Computed values

| compound | space group | theory | result |
|---|---|---|---|
| hexagonal Co3Sc2V | P63/mmc, no. 194 | r2SCAN | imaginary part of the interband dielectric function at 0.5 eV 73; imaginary part of the interband dielectric function at 0.75 eV 44; imaginary part of the interband dielectric function at 1 eV 40; imaginary part of the interband dielectric function at 1.25 eV 35; imaginary part of the interband dielectric function at 1.5 eV 29; imaginary part of the interband dielectric function at 2 eV 29 |
| tetragonal Ir4SnTiZn2 | P4/mmm, no. 123 | r2SCAN | imaginary part of the interband dielectric function at 0.5 eV 74; imaginary part of the interband dielectric function at 0.75 eV 22; imaginary part of the interband dielectric function at 1 eV 15; imaginary part of the interband dielectric function at 1.25 eV 15; imaginary part of the interband dielectric function at 1.5 eV 16; imaginary part of the interband dielectric function at 2 eV 24 |
| orthorhombic AlNiRuY2 | Imm2, no. 44 | r2SCAN | imaginary part of the interband dielectric function at 0.5 eV 70; imaginary part of the interband dielectric function at 0.75 eV 46; imaginary part of the interband dielectric function at 1 eV 27; imaginary part of the interband dielectric function at 1.25 eV 23; imaginary part of the interband dielectric function at 1.5 eV 21; imaginary part of the interband dielectric function at 2 eV 19 |
| SrCuGa2Al | I-4m2 | r2SCAN | imaginary part of the interband dielectric function at 0.5 eV 42; imaginary part of the interband dielectric function at 0.75 eV 28; imaginary part of the interband dielectric function at 1 eV 16; imaginary part of the interband dielectric function at 1.25 eV 11; imaginary part of the interband dielectric function at 1.5 eV 9.8; imaginary part of the interband dielectric function at 2 eV 16 |
| La2PtZn3Ge4 | P-4m2 | r2SCAN | imaginary part of the interband dielectric function at 3 eV 14; imaginary part of the interband dielectric function at 5 eV 9.0 |
| tetragonal Rh5SiZn4 | P4/mmm, no. 123 | r2SCAN | imaginary part of the interband dielectric function at 3 eV 12; imaginary part of the interband dielectric function at 5 eV 4.9 |
| rhombohedral As2CaSn2 | R-3m, no. 166 | r2SCAN+rVV10 | imaginary part of the interband dielectric function at 0.5 eV 3.2; imaginary part of the interband dielectric function at 0.75 eV 5.6; imaginary part of the interband dielectric function at 1 eV 8.9; imaginary part of the interband dielectric function at 1.25 eV 12; imaginary part of the interband dielectric function at 1.5 eV 13; imaginary part of the interband dielectric function at 2 eV 15 |
| tetragonal BaGe2IrNi | I-4m2, no. 119 | r2SCAN | imaginary part of the interband dielectric function at 0.5 eV 37; imaginary part of the interband dielectric function at 0.75 eV 29; imaginary part of the interband dielectric function at 1 eV 21; imaginary part of the interband dielectric function at 1.25 eV 21; imaginary part of the interband dielectric function at 1.5 eV 18; imaginary part of the interband dielectric function at 2 eV 14 |
| tetragonal In2LaSb | P4/mmm, no. 123 | r2SCAN+rVV10 | imaginary part of the interband dielectric function at 3 eV 12; imaginary part of the interband dielectric function at 5 eV 6.2 |
| cubic In2La6NO | Fm-3m, no. 225 | r2SCAN+rVV10 | imaginary part of the interband dielectric function at 3 eV 6.4; imaginary part of the interband dielectric function at 5 eV 7.1 |
| tetragonal In2IrLaTe | P4/mmm, no. 123 | r2SCAN+rVV10 | imaginary part of the interband dielectric function at 0.5 eV 3.0; imaginary part of the interband dielectric function at 0.75 eV 2.5; imaginary part of the interband dielectric function at 1 eV 2.2; imaginary part of the interband dielectric function at 1.25 eV 3.4; imaginary part of the interband dielectric function at 1.5 eV 5.7; imaginary part of the interband dielectric function at 2 eV 9.9 |
| tetragonal NSnU | P4/nmm, no. 129 | r2SCAN | imaginary part of the interband dielectric function at 3 eV 12; imaginary part of the interband dielectric function at 5 eV 7.8 |
| orthorhombic AlHo2Ni2 | Immm, no. 71 | r2SCAN | imaginary part of the interband dielectric function at 3 eV 12; imaginary part of the interband dielectric function at 5 eV 5.9 |
| V2MoRh | P4/mmm | r2SCAN | imaginary part of the interband dielectric function at 0.5 eV 91; imaginary part of the interband dielectric function at 0.75 eV 71; imaginary part of the interband dielectric function at 1 eV 74; imaginary part of the interband dielectric function at 1.25 eV 53; imaginary part of the interband dielectric function at 1.5 eV 59; imaginary part of the interband dielectric function at 2 eV 36 |
| cubic CuIr2Te4 | Fd-3m, no. 227 | r2SCAN | imaginary part of the interband dielectric function at 0.5 eV 13; imaginary part of the interband dielectric function at 0.75 eV 22; imaginary part of the interband dielectric function at 1 eV 19; imaginary part of the interband dielectric function at 1.25 eV 5.5; imaginary part of the interband dielectric function at 1.5 eV 6.5; imaginary part of the interband dielectric function at 2 eV 14 |
| MgZr4 | I4/m | r2SCAN | imaginary part of the interband dielectric function at 0.5 eV 81; imaginary part of the interband dielectric function at 0.75 eV 66; imaginary part of the interband dielectric function at 1 eV 56; imaginary part of the interband dielectric function at 1.25 eV 39; imaginary part of the interband dielectric function at 1.5 eV 31; imaginary part of the interband dielectric function at 2 eV 21 |